| crystal | space group | system | theory | outer atoms move out from slab middle (Cl) [Å] |
|---|---|---|---|---|
| orthorhombic Sr3BCNCl2 | No. 62 | (100) slab, Cl-terminated, with Cl beneath | r²SCAN | -0.25 |